Simulation summary

formula, space group, functional, remark, total magnetic moment [μB per formula unit]
SrAl3, R-3m, r2SCAN, -, 0.00
rocksaline MgMoN2, -, r²SCAN+rVV10, -, 0.00
Ru2Mn, P-3m1, PBEsol, not the ground state, 2.62
CaCoIrAs2, I-4m2, r2SCAN, -, 0.00
Rb2TlFeO4, I-4, PBEsol0, not the ground state, 5.00
GdSnO, C2/m, TM, -, 0.00
CaCoAuSi2, I-4m2, r2SCAN, another spin order may be lower, 1.41
Cu2GaAlSe4, I-4, r2SCAN, -, 0.00
BaMnRuAs2, P4/nmm, r2SCAN, -, 0.00
SrSc2FeO6, R-3, LAK, another spin order may be lower, 2.0
TlNdSe2, R-3m, r²SCANh, 4f moments left out, 0.00
U2Rh2In, P4/mbm, HSE06, other calculations of this phase find no net moment, 4.27
ThAsNSe2, P2_1/m, r2SCAN, -, 0.00
ZnPt(CN)4, P4_2/mcm, r2SCAN, -, 0.00
Cs2Pt, Pnma, PBE, -, 0.00
RbAgSe, Cmcm, r²SCAN+rVV10, -, 0.00